Simulation summary

Pd6In2B (space group Fm-3m) by r2SCAN meta-GGA -> volume of the unit cell (36 atoms) 545.0 Å³
parkerite-type Bi2Ni3S2 by r2SCAN meta-GGA -> volume of the unit cell 514.6 Å³, number of formula units Z 4, volume per atom 18.38 Å³
orthorhombic Sc2O3 (space group Pbcn, no. 60) by HSE06 hybrid DFT -> cell volume 225.0 Å³, number of formula units Z 4, volume per atom 11.25 Å³
AuNi6Al (space group P4/mmm) by EAM (force field) -> cell volume 98.21 Å³, number of atoms in the cell 8